Calculated properties

According to r2SCAN+rVV10, monoclinic OsICl₆ (No. 12) has an average Bader volume of Os of 13.1 Å^3, an average Bader volume of I of 40.2 Å^3 and an average Bader volume of Cl of 28.2 Å^3. At the r2SCAN+rVV10 level, monoclinic K₂Ag₂GeBr₆ (No. 12) shows an average Bader volume of K of 23.2 Å^3, an average Bader volume of Ag of 23.7 Å^3, an average Bader volume of Ge of 17.4 Å^3 and an average Bader volume of Br of 38.4 Å^3. At the r2SCAN level, tetragonal YbCu₂Ge₂ (ytterbium copper germanide) (No. 139) shows an average Bader volume of Yb of 16.0 Å^3, an average Bader volume of Cu of 14.2 Å^3 and an average Bader volume of Ge of 19.6 Å^3. At the r2SCAN level, orthorhombic Ru₆Al₅As (ruthenium aluminum arsenide) (No. 71) shows an average Bader volume of Ru of 20.2 Å^3, an average Bader volume of Al of 4.9 Å^3 and an average Bader volume of As of 13.3 Å^3. At the r2SCAN level, monoclinic Ca-Rh-Ag compound Ca₈RhAg₂ (No. 12) shows an average Bader volume of Ca of 19.4 Å^3, an average Bader volume of Rh of 64.5 Å^3 and an average Bader volume of Ag of 58.5 Å^3. At the r2SCAN level, monoclinic Ba-Pd-Sn compound BaPd₂Sn₃ (No. 12) shows an average Bader volume of Ba of 26.6 Å^3, an average Bader volume of Pd of 23.2 Å^3 and an average Bader volume of Sn of 24.7 Å^3. At the r2SCAN level, monoclinic Sr₂GdNbO₆ (strontium gadolinium niobium oxide) (No. 14) shows an average Bader volume of Sr of 16.6 Å^3, an average Bader volume of Gd of 14.1 Å^3, an average Bader volume of Nb of 8.9 Å^3 and an average Bader volume of O of 14.5 Å^3. According to r2SCAN, cubic KLi₄Ag₃F₁₂ (potassium lithium silver fluoride) (No. 204) has an average Bader volume of K of 16.0 Å^3, an average Bader volume of Li of 2.9 Å^3, an average Bader volume of Ag of 14.3 Å^3 and an average Bader volume of F of 12.8 Å^3. At the r2SCAN level, hexagonal BaGaAsO (No. 186) shows an average Bader volume of Ba of 26.2 Å^3, an average Bader volume of Ga of 15.9 Å^3, an average Bader volume of As of 33.2 Å^3 and an average Bader volume of O of 16.9 Å^3. According to r2SCAN+rVV10, Cs2HgSeBr6 (I4/mmm) has an average Bader volume of Cs of 41.8 Å^3, an average Bader volume of Hg of 22.2 Å^3, an average Bader volume of Se of 21.4 Å^3 and an average Bader volume of Br of 38.2 Å^3. At the r2SCAN+rVV10 level, C11H12F2O4 (C2) shows an average Bader volume of C of 8.3 Å^3, an average Bader volume of H of 5.2 Å^3, an average Bader volume of O of 14.8 Å^3 and an average Bader volume of F of 15.8 Å^3. According to r2SCAN, Rb2SrThO4 (P2/m) has an average Bader volume of Rb of 25.4 Å^3, an average Bader volume of Sr of 17.4 Å^3, an average Bader volume of Th of 18.9 Å^3 and an average Bader volume of O of 17.3 Å^3. According to r2SCAN+rVV10, orthorhombic C₁₅HF₁₁N₂O₂ (No. 36) has an average Bader volume of C of 7.4 Å^3, an average Bader volume of H of 5.0 Å^3, an average Bader volume of O of 18.2 Å^3, an average Bader volume of N of 10.9 Å^3 and an average Bader volume of F of 15.3 Å^3. At the r2SCAN level, tetragonal Mg-Au-In compound Mg₁₂AuIn₃ (No. 123) shows an average Bader volume of Mg of 10.3 Å^3, an average Bader volume of Au of 54.2 Å^3 and an average Bader volume of In of 54.6 Å^3. At the r2SCAN+U level, Li4SrCu3F12 (Im-3) shows an average Bader volume of Li of 2.7 Å^3, an average Bader volume of Sr of 15.0 Å^3, an average Bader volume of Cu of 9.9 Å^3 and an average Bader volume of F of 12.3 Å^3. According to r2SCAN, Nd2Fe2Si2C (C2/m) has an average Bader volume of Nd of 19.2 Å^3, an average Bader volume of Fe of 13.6 Å^3, an average Bader volume of Si of 20.6 Å^3 and an average Bader volume of C of 13.3 Å^3.